Computed values

At the DFT-r2SCAN level, gadolinium orthovanadate [I41/a, tetragonal] (evaluated at temperature T = 600 K) shows a cubic anharmonic force as a percentage of the harmonic force at classical thermal displacements of 20, a percentage contribution of four-phonon processes to the scattering of heat-carrying phonons of 7 and a percent of lattice heat conduction due to interband phonon tunneling of 15. According to DFT-r2SCAN, O5PbTi2 [Pmmn, orthorhombic] (evaluated at temperature T = 300 K) has a cubic anharmonic force as a percentage of the harmonic force at classical thermal displacements of 16, a percentage contribution of four-phonon processes to the scattering of heat-carrying phonons of 16 and a percent of lattice heat conduction due to interband phonon tunneling of 16. At the DFT-r2SCAN level, Ca(HSeO3)2·H2O [P-1, triclinic] (evaluated at temperature T = 300 K) shows a cubic anharmonic force as a percentage of the harmonic force at classical thermal displacements of 18. At the DFT-r2SCAN level, YNbO4 [P2/c] (at 300 K) shows a cubic anharmonic force as a percentage of the harmonic force at classical thermal displacements of 14, a percentage contribution of four-phonon processes to the scattering of heat-carrying phonons of 4 and a percent of lattice heat conduction due to interband phonon tunneling of 6. According to r2SCAN+U, Ba4MnO12Sn3 [Im-3m, cubic] (evaluated at temperature T = 600 K) has a cubic anharmonic force as a percentage of the harmonic force at classical thermal displacements of 22 and a percentage contribution of four-phonon processes to the scattering of heat-carrying phonons of 14. According to DFT-r2SCAN, CaCu2O6Sr3 [Cm, monoclinic] (evaluated at temperature T = 300 K) has a cubic anharmonic force as a percentage of the harmonic force at classical thermal displacements of 17, a percentage contribution of four-phonon processes to the scattering of heat-carrying phonons of 5 and a percent of lattice heat conduction due to interband phonon tunneling of 7. At the DFT-r2SCAN level, half-Heusler ScPtSb [F-43m] (at 600 K) shows a cubic anharmonic force as a percentage of the harmonic force at classical thermal displacements of 22, a percentage contribution of four-phonon processes to the scattering of heat-carrying phonons of 8 and a percent of lattice heat conduction due to interband phonon tunneling of 1. According to DFT-r2SCAN, Hf2K2O5 [Pnna, orthorhombic] (evaluated at temperature T = 300 K) has a cubic anharmonic force as a percentage of the harmonic force at classical thermal displacements of 16, a percentage contribution of four-phonon processes to the scattering of heat-carrying phonons of 8 and a percent of lattice heat conduction due to interband phonon tunneling of 28. According to DFT-r2SCAN, Fe6Ga5 [C2/m] (at 600 K) has a cubic anharmonic force as a percentage of the harmonic force at classical thermal displacements of 24, a percentage contribution of four-phonon processes to the scattering of heat-carrying phonons of 13 and a percent of lattice heat conduction due to interband phonon tunneling of 42. According to DFT-r2SCAN, Ba3MgO8Si2 [P-3, trigonal] (evaluated at temperature T = 300 K) has a cubic anharmonic force as a percentage of the harmonic force at classical thermal displacements of 14 and a percent of lattice heat conduction due to interband phonon tunneling of 53. According to DFT-r2SCAN, AgCeGe [P63mc, hexagonal] (evaluated at temperature T = 300 K) has a cubic anharmonic force as a percentage of the harmonic force at classical thermal displacements of 18, a percentage contribution of four-phonon processes to the scattering of heat-carrying phonons of 9 and a percent of lattice heat conduction due to interband phonon tunneling of 3. According to r2SCAN+U, alpha-manganese(IV) oxide (evaluated at temperature T = 600 K) has a cubic anharmonic force as a percentage of the harmonic force at classical thermal displacements of 18, a percentage contribution of four-phonon processes to the scattering of heat-carrying phonons of 6 and a percent of lattice heat conduction due to interband phonon tunneling of 2.